Computed values

Calculations on a (010) slab of Lu2Ni2In in Cmmm with DFT-r2SCAN yield an adsorption energy of whole CH4 in r2SCAN of -0.11 eV.